Mg2Pt6B [Fm-3m] by hybrid DFT (HSE06) -> unit cell volume 524.6 Å³, number of formula units Z 4, volume per atom 14.57 Å³
AgCs2CuTe2 [P-6m2] by DFT (PBEsol) -> cell volume V 206.5 Å³, number of atoms in the cell 6
Pb3Si [P-4m2] by DFT (PBE) -> conventional cell volume (4 atoms) 147.5 Å³
CuO7P2Zn [P-1] by r2SCAN+U -> conventional cell volume (Z = 2) 237.6 Å³, volume per atom 10.80 Å³
S8Sn3Ti [P3m1] by rev-vdW-DF2 -> unit cell volume (12 atoms) 266.4 Å³
Mg2CoAl [P63/mmc] by DFT (LDA) -> volume of the unit cell (8 atoms) 127.4 Å³
Cl5KNa4 [I4/m] by r2SCAN+rVV10 -> unit cell volume (20 atoms) 469.2 Å³
Bi3GeHg2PSn [P1] by PET-MAD-S 1.6 (machine-learned potential) -> unit cell volume 262.1 Å³, number of formula units Z 1, volume per atom 32.76 Å³